Computed values

CaGe₂PdRh [I-4m2, tetragonal]
functional: r²SCAN
conventional cell volume: 181.7 Å³
number of formula units Z: 2

half-Heusler GaPtTa
functional: r²SCAN
unit cell volume (Z = 4): 217.9 Å³

In2B3P3As2 [R3m]
functional: PET-OMAD-S (machine-learned potential)
volume of the unit cell (hexagonal axes): 502.7 Å³
number of formula units Z: 3
volume per atom: 16.76 Å³

Tl2PaTaO8 [Cmmm]
functional: r²SCAN
volume of the conventional unit cell: 338.6 Å³
number of formula units Z: 2
volume per atom: 14.11 Å³

AlSb [P6₃/mmc, hexagonal]
functional: GGA-PBEsol
cell volume (4 atoms): 112.2 Å³
volume per atom: 28.05 Å³

Ba₂Bi₂Cd [Cmc2₁, orthorhombic]
functional: r2SCAN+rVV10
unit-cell volume: 786.8 Å³
number of formula units Z: 4
volume per atom: 39.34 Å³

Ba₂O₄Sn [Pbam, orthorhombic]
functional: GGA-PBEsol
unit cell volume (14 atoms): 231.9 Å³

MoCoSi [Pnma]
functional: r²SCAN
cell volume V (Z = 4): 148.5 Å³